{"compound": "V4InGaC2", "space_group": "P-6m2", "method": "r²SCAN", "average volume of vanadium atoms by Bader partitioning [Å³]": 9.7, "average volume of indium atoms by Bader partitioning [Å³]": 21.2, "average volume of gallium atoms by Bader partitioning [Å³]": 18.3, "average volume of carbon atoms by Bader partitioning [Å³]": 10.9}
{"compound": "Ca3Ga2Ge4O14", "space_group": "C2, #5", "experiment": "Ca3Ga2Ge4O14 (P321): refractive index 1.8239 (at 589 nm, greatest principal value)", "method": "r²SCAN", "electronic dielectric constant": 3.32, "refraction index": 1.82, "n_max − n_min": 0.029, "normal-incidence reflectance below the band gap": 0.085, "electronic polarisability [Å³ per formula unit]": 29.3, "wavenumber of the highest-lying longitudinal polar phonon [cm-1]": 854}
{"compound": "Ti2Ir3Ga2", "space_group": "R-3m, #166", "method": "r²SCAN", "Ti 3d PDOS per atom integrated over occupied states": 2.8, "occupied Ti 3d band centre relative to EF [eV]": -3.04, "Ir 5d PDOS per atom integrated over occupied states": 8.0, "occupied Ir 5d band centre relative to EF [eV]": -3.54, "Ga 4s PDOS per atom integrated over occupied states": 1.1, "occupied Ga 4s band centre relative to EF [eV]": -7.37}
{"compound": "SbTe", "space_group": "P-3m1, #164", "method": "HSE06 with spin–orbit coupling", "Seebeck coefficient along a at zero doping and T = 300 K [uV/K]": 69, "Seebeck coefficient along a at zero doping and T = 600 K [uV/K]": 51}
{"compound": "Mn2NiAuN", "space_group": "P4/mmm", "method": "r²SCAN", "unsigned quadrupole coupling constant (QCC) of Ni [MHz]": 5.46, "highest zero-field quadrupole resonance frequency of the Ni nuclei [MHz]": 2.73, "Vzz(N) [×10²¹ V/m²]": 0.98, "(Vxx − Vyy)/Vzz at the N site": 0.00, "unsigned quadrupole coupling constant (QCC) of N [MHz]": 0.486, "highest zero-field quadrupole resonance frequency of the N nuclei [MHz]": 0.364}
{"compound": "HgClI", "space_group": "P2_1/m, #11", "method": "LDA", "effective mass of electrons [m0]": 0.43}
{"compound": "HgCdTe2", "space_group": "Pmn2_1, #31", "system": "at a temperature of 300 K", "method": "r²SCAN+rVV10", "phonon frequency below which 50% of the heat is carried for a grain size of 100 nm [cm-1]": 35, "phonon frequency below which 90% of the heat is carried for a grain size of 100 nm [cm-1]": 76}
{"compound": "melt-quenched amorphous Ge43Si19Te38", "method": "r²SCAN+rVV10", "remark": "a learned potential made the glass", "dens. [g/cc]": 4.951, "E-modulus [GPa]": 42.4, "average coordination number Z": 3.24, "mean bond length [Å]": 2.553, "ΔE_form [eV/atom]": 0.0916}
{"compound": "SrCdBiF", "space_group": "P4/nmm, #129", "system": "under uniaxial strain of +1% in the [110] direction", "method": "r²SCAN", "E_strained − E_unstrained [meV/atom]": 0.309, "uniaxial stress (tension positive) [GPa]": 0.401}
{"compound": "Zr5Ti", "space_group": "Amm2", "method": "r²SCAN", "first-neighbor distance r(Zr–Ti) [Å]": 3.11, "Zr–Zr nearest-neighbor distance [Å]": 3.11}
{"compound": "Bi3S3Te2", "space_group": "I4/mmm, #139", "method": "r²SCAN+D3(BJ)", "lowest optical phonon frequency at Γ (imaginary shown as negative) [cm-1]": -150.5}
{"compound": "LaRu2PN", "space_group": "Cmcm, #63", "method": "r²SCAN", "a-axis resistivity at 300 K [μΩ-cm]": 100, "ρ (I ∥ b) at 300 K [μΩ-cm]": 52, "ρc(300 K) [μΩ-cm]": 67}
{"compound": "CoB2S4O16 (10-1)", "space_group": "P2_1/c, #14", "system": "O (out of 3 O) termination above O, S, a half-occupied layer of O, O, S, BO, 2 O (out of 3 O) and Co", "method": "r²SCAN+U", "displacement of surface oxygen atoms away from the middle of the slab [Å]": -0.15}
{"compound": "TlSnSbBr6", "space_group": "P4_2nm, #102", "method": "r²SCAN+rVV10", "energy above the convex hull [meV/atom]": 81, "atomisation energy per atom [eV/atom]": 2.66, "crystallographic density Dx [g/cc]": 4.63, "SOC-corrected formation energy [eV/atom]": -0.692}
{"compound": "AgCdCr4Se8", "space_group": "F-43m, #216", "method": "r²SCAN", "bulk elastic modulus [GPa]": 72}
{"compound": "P6_3/mmc Nd(0001)/F-43m AlAs(110) Schottky contact", "method": "r²SCAN+rVV10 with HSE06 band edges", "remark": "this method failed a lab check: a barrier's change between two metals on one substrate; 4f levels left out", "electron injection barrier [eV]": 0.772, "hole injection barrier [eV]": 1.21}
{"compound": "hexagonal perovskite Ba3MgSb2O9", "system": "at a temperature of 300 K", "method": "r²SCAN", "lattice contribution to the thermal conductivity parallel to a [W/m-K]": 3.1, "lattice thermal conductivity κl in the b direction [W/m-K]": 3.1, "κL,c [W/m-K]": 3.4}
{"compound": "wurtzite GaN", "space_group": "P63mc", "system": "Mn on Ga's site next to S on N's site", "method": "HSE", "association energy (positive if bound) for EF at the VBM [eV]": -0.69, "association energy (positive if bound) for EF at midgap [eV]": 0.71, "association energy (positive if bound) for EF at the CBM [eV]": 0.71, "association energy (positive if bound) for neutral pair from neutral constituents [eV]": 2.31}
{"compound": "Tl3AsPo3", "space_group": "R3m, #160", "method": "r²SCAN+rVV10", "occupied As 4p band centre relative to EF [eV]": -3.53, "Po 6p PDOS per atom integrated over occupied states": 4.1, "occupied Po 6p band centre relative to EF [eV]": -2.27}
{"compound": "Ga2SbTe3", "space_group": "Immm", "system": "(010) surface", "method": "RPBE", "remark": "relaxed again to a volume 9% larger than its try's", "*CO adsorption energy ΔE from RPBE [eV]": -0.01}
{"compound": "B2 TiRu", "space_group": "Pm-3m", "system": "+4.5% shear strain between [110] and [001]", "method": "r²SCAN", "DOS within ~0.2 eV of EF [states/eV per atom]": 0.224, "Fermi velocity averaged over the Fermi surface [10⁵ m/s]": 7.438, "E_strained − E_unstrained [meV/atom]": 8.396, "shear stress component [GPa]": 4.116}
{"compound": "ZnIn2TiO6", "space_group": "R3, #146", "method": "SCAN+rVV10", "average volume per atom [Å3/atom]": 11.5}
{"compound": "Pt5Ag4", "space_group": "I4/mmm, #139", "method": "WC", "DOS within ~0.2 eV of EF [states/eV per atom]": 0.645}
{"compound": "Nd2(C3H2O6)3·6H2O", "space_group": "R32", "method": "r²SCAN+rVV10", "remark": "4f levels left out", "band-gap shift per unit pressure [meV/GPa]": -48.1, "theoretical bandgap volume deformation potential αV [eV]": 1.86, "theoretical hydrostatic deformation potential of the lowest direct gap (dE/d ln V) [eV]": 1.93, "bulk modulus −V(∂P/∂V) [GPa]": 38.6}